Calculated properties

r²SCAN run on ReEuBa₂O₆ in I4/m finished: imaginary part of the dielectric constant due to interband transitions at 0.5 eV = 22, imaginary part of the dielectric constant due to interband transitions at 0.75 eV = 14, imaginary part of the dielectric constant due to interband transitions at 1 eV = 1.4, imaginary part of the dielectric constant due to interband transitions at 1.25 eV = 0.01, imaginary part of the dielectric constant due to interband transitions at 1.5 eV = 0.00, imaginary part of the dielectric constant due to interband transitions at 2 eV = 0.00
r²SCAN run on ordered Mg₀.₅Zn₀.₅Pd in P4/mmm finished: imaginary part of the dielectric constant due to interband transitions at 3 eV = 7.7, imaginary part of the dielectric constant due to interband transitions at 5 eV = 5.7
r²SCAN run on YLaSeS in R3m finished: imaginary part of the dielectric constant due to interband transitions at 0.5 eV = 85, imaginary part of the dielectric constant due to interband transitions at 0.75 eV = 25, imaginary part of the dielectric constant due to interband transitions at 1 eV = 40, imaginary part of the dielectric constant due to interband transitions at 1.25 eV = 13, imaginary part of the dielectric constant due to interband transitions at 1.5 eV = 6.0, imaginary part of the dielectric constant due to interband transitions at 2 eV = 3.1
r²SCAN run on Rh₅MgSc₆ in Immm finished: imaginary part of the dielectric constant due to interband transitions at 0.5 eV = 84, imaginary part of the dielectric constant due to interband transitions at 0.75 eV = 95, imaginary part of the dielectric constant due to interband transitions at 1 eV = 43, imaginary part of the dielectric constant due to interband transitions at 1.25 eV = 22, imaginary part of the dielectric constant due to interband transitions at 1.5 eV = 15, imaginary part of the dielectric constant due to interband transitions at 2 eV = 9.8
r²SCAN run on Ga₆CuCa in P4/mmm finished: imaginary part of the dielectric constant due to interband transitions at 3 eV = 21, imaginary part of the dielectric constant due to interband transitions at 5 eV = 5.6
r²SCAN run on AlPdLi₂ in F-43m finished: imaginary part of the dielectric constant due to interband transitions at 0.5 eV = 50, imaginary part of the dielectric constant due to interband transitions at 0.75 eV = 27, imaginary part of the dielectric constant due to interband transitions at 1 eV = 24, imaginary part of the dielectric constant due to interband transitions at 1.25 eV = 13, imaginary part of the dielectric constant due to interband transitions at 1.5 eV = 6.2, imaginary part of the dielectric constant due to interband transitions at 2 eV = 3.6
r²SCAN run on InHfSc in I4mm finished: imaginary part of the dielectric constant due to interband transitions at 0.5 eV = 22, imaginary part of the dielectric constant due to interband transitions at 0.75 eV = 31, imaginary part of the dielectric constant due to interband transitions at 1 eV = 27, imaginary part of the dielectric constant due to interband transitions at 1.25 eV = 23, imaginary part of the dielectric constant due to interband transitions at 1.5 eV = 22, imaginary part of the dielectric constant due to interband transitions at 2 eV = 20
r²SCAN run on Zr2Cu2GeSiP2 in P-4m2 finished: imaginary part of the dielectric constant due to interband transitions at 3 eV = 16, imaginary part of the dielectric constant due to interband transitions at 5 eV = 13
r²SCAN run on GaPt₂ in Pnma finished: imaginary part of the dielectric constant due to interband transitions at 3 eV = 13, imaginary part of the dielectric constant due to interband transitions at 5 eV = 7.6
r²SCAN run on UPd2Ge2 in I4/mmm finished: imaginary part of the dielectric constant due to interband transitions at 0.5 eV = 71, imaginary part of the dielectric constant due to interband transitions at 0.75 eV = 46, imaginary part of the dielectric constant due to interband transitions at 1 eV = 30, imaginary part of the dielectric constant due to interband transitions at 1.25 eV = 19, imaginary part of the dielectric constant due to interband transitions at 1.5 eV = 16, imaginary part of the dielectric constant due to interband transitions at 2 eV = 14
r²SCAN run on La2NiZn5 in Cmcm finished: imaginary part of the dielectric constant due to interband transitions at 3 eV = 11, imaginary part of the dielectric constant due to interband transitions at 5 eV = 6.6
r²SCAN run on Cu₄Y₂P₅ in I4/mmm finished: imaginary part of the dielectric constant due to interband transitions at 0.5 eV = 76, imaginary part of the dielectric constant due to interband transitions at 0.75 eV = 33, imaginary part of the dielectric constant due to interband transitions at 1 eV = 18, imaginary part of the dielectric constant due to interband transitions at 1.25 eV = 14, imaginary part of the dielectric constant due to interband transitions at 1.5 eV = 12, imaginary part of the dielectric constant due to interband transitions at 2 eV = 11
r²SCAN run on SnPtSc₄O in Cmcm finished: imaginary part of the dielectric constant due to interband transitions at 0.5 eV = 31, imaginary part of the dielectric constant due to interband transitions at 0.75 eV = 32, imaginary part of the dielectric constant due to interband transitions at 1 eV = 28, imaginary part of the dielectric constant due to interband transitions at 1.25 eV = 22, imaginary part of the dielectric constant due to interband transitions at 1.5 eV = 17, imaginary part of the dielectric constant due to interband transitions at 2 eV = 19
r²SCAN run on ZnNi₃ in I4/mmm finished: imaginary part of the dielectric constant due to interband transitions at 0.5 eV = 48, imaginary part of the dielectric constant due to interband transitions at 0.75 eV = 49, imaginary part of the dielectric constant due to interband transitions at 1 eV = 44, imaginary part of the dielectric constant due to interband transitions at 1.25 eV = 45, imaginary part of the dielectric constant due to interband transitions at 1.5 eV = 34, imaginary part of the dielectric constant due to interband transitions at 2 eV = 20
r²SCAN run on Zn₁₇Pr₂ in R-3m finished: imaginary part of the dielectric constant due to interband transitions at 0.5 eV = 77, imaginary part of the dielectric constant due to interband transitions at 0.75 eV = 57, imaginary part of the dielectric constant due to interband transitions at 1 eV = 44, imaginary part of the dielectric constant due to interband transitions at 1.25 eV = 33, imaginary part of the dielectric constant due to interband transitions at 1.5 eV = 31, imaginary part of the dielectric constant due to interband transitions at 2 eV = 30
r²SCAN run on Sn₃Pd₂RhY₃ in P-62m finished: imaginary part of the dielectric constant due to interband transitions at 0.5 eV = 9.2, imaginary part of the dielectric constant due to interband transitions at 0.75 eV = 6.9, imaginary part of the dielectric constant due to interband transitions at 1 eV = 5.7, imaginary part of the dielectric constant due to interband transitions at 1.25 eV = 23, imaginary part of the dielectric constant due to interband transitions at 1.5 eV = 25, imaginary part of the dielectric constant due to interband transitions at 2 eV = 19
r²SCAN run on Ru₃PaH in Pm-3m finished: imaginary part of the dielectric constant due to interband transitions at 0.5 eV = 7.6, imaginary part of the dielectric constant due to interband transitions at 0.75 eV = 56, imaginary part of the dielectric constant due to interband transitions at 1 eV = 66, imaginary part of the dielectric constant due to interband transitions at 1.25 eV = 36, imaginary part of the dielectric constant due to interband transitions at 1.5 eV = 26, imaginary part of the dielectric constant due to interband transitions at 2 eV = 20
r²SCAN run on Sc₅N₄ in R-3m finished: imaginary part of the dielectric constant due to interband transitions at 3 eV = 2.9, imaginary part of the dielectric constant due to interband transitions at 5 eV = 6.4
r2SCAN+rVV10 run on BiSn₂Rb₂P in P3m1 finished: imaginary part of the dielectric constant due to interband transitions at 0.5 eV = 0.58, imaginary part of the dielectric constant due to interband transitions at 0.75 eV = 2.0, imaginary part of the dielectric constant due to interband transitions at 1 eV = 1.8, imaginary part of the dielectric constant due to interband transitions at 1.25 eV = 2.9, imaginary part of the dielectric constant due to interband transitions at 1.5 eV = 4.3, imaginary part of the dielectric constant due to interband transitions at 2 eV = 5.9
r²SCAN run on Tl₃Lu in Pm-3m finished: imaginary part of the dielectric constant due to interband transitions at 3 eV = 9.1, imaginary part of the dielectric constant due to interband transitions at 5 eV = 4.6
r²SCAN run on In₅La₆Sb in Immm finished: imaginary part of the dielectric constant due to interband transitions at 3 eV = 11, imaginary part of the dielectric constant due to interband transitions at 5 eV = 7.1
r2SCAN+U run on Mn₂EuO₃ in P-3m1 finished: imaginary part of the dielectric constant due to interband transitions at 0.5 eV = 9.6, imaginary part of the dielectric constant due to interband transitions at 0.75 eV = 5.2, imaginary part of the dielectric constant due to interband transitions at 1 eV = 3.4, imaginary part of the dielectric constant due to interband transitions at 1.25 eV = 2.7, imaginary part of the dielectric constant due to interband transitions at 1.5 eV = 2.1, imaginary part of the dielectric constant due to interband transitions at 2 eV = 1.1
r²SCAN run on Ga₇PtLa₂ in P4mm finished: imaginary part of the dielectric constant due to interband transitions at 0.5 eV = 108, imaginary part of the dielectric constant due to interband transitions at 0.75 eV = 66, imaginary part of the dielectric constant due to interband transitions at 1 eV = 43, imaginary part of the dielectric constant due to interband transitions at 1.25 eV = 32, imaginary part of the dielectric constant due to interband transitions at 1.5 eV = 31, imaginary part of the dielectric constant due to interband transitions at 2 eV = 27
r²SCAN run on Sc (scandium) in Fm-3m finished: imaginary part of the dielectric constant due to interband transitions at 3 eV = 8.9, imaginary part of the dielectric constant due to interband transitions at 5 eV = 2.2
r²SCAN run on In₃RhSc₃Ge₂ in P-62m finished: imaginary part of the dielectric constant due to interband transitions at 3 eV = 20, imaginary part of the dielectric constant due to interband transitions at 5 eV = 9.1
r²SCAN run on CuRhLa₂As₂O₂ in P-4m2 finished: imaginary part of the dielectric constant due to interband transitions at 0.5 eV = 11, imaginary part of the dielectric constant due to interband transitions at 0.75 eV = 4.7, imaginary part of the dielectric constant due to interband transitions at 1 eV = 6.2, imaginary part of the dielectric constant due to interband transitions at 1.25 eV = 3.8, imaginary part of the dielectric constant due to interband transitions at 1.5 eV = 1.5, imaginary part of the dielectric constant due to interband transitions at 2 eV = 5.1
r²SCAN run on Ni₅Y₂Si₄ in Fmmm finished: imaginary part of the dielectric constant due to interband transitions at 0.5 eV = 88, imaginary part of the dielectric constant due to interband transitions at 0.75 eV = 40, imaginary part of the dielectric constant due to interband transitions at 1 eV = 29, imaginary part of the dielectric constant due to interband transitions at 1.25 eV = 15, imaginary part of the dielectric constant due to interband transitions at 1.5 eV = 12, imaginary part of the dielectric constant due to interband transitions at 2 eV = 8.5
r²SCAN run on Cu5Sn2S7 in C2 finished: imaginary part of the dielectric constant due to interband transitions at 3 eV = 2.8, imaginary part of the dielectric constant due to interband transitions at 5 eV = 6.6
r²SCAN run on ZnRuFeMo in F-43m finished: imaginary part of the dielectric constant due to interband transitions at 0.5 eV = 86, imaginary part of the dielectric constant due to interband transitions at 0.75 eV = 71, imaginary part of the dielectric constant due to interband transitions at 1 eV = 50, imaginary part of the dielectric constant due to interband transitions at 1.25 eV = 41, imaginary part of the dielectric constant due to interband transitions at 1.5 eV = 38, imaginary part of the dielectric constant due to interband transitions at 2 eV = 30
r2SCAN+rVV10 run on ScAuTe₂ in Amm2 finished: imaginary part of the dielectric constant due to interband transitions at 3 eV = 12, imaginary part of the dielectric constant due to interband transitions at 5 eV = 6.9
r²SCAN run on Rh₆FeMn in P4/mmm finished: imaginary part of the dielectric constant due to interband transitions at 3 eV = 17, imaginary part of the dielectric constant due to interband transitions at 5 eV = 4.8
r²SCAN run on BaNiIn4 in Cmcm finished: imaginary part of the dielectric constant due to interband transitions at 3 eV = 11, imaginary part of the dielectric constant due to interband transitions at 5 eV = 5.3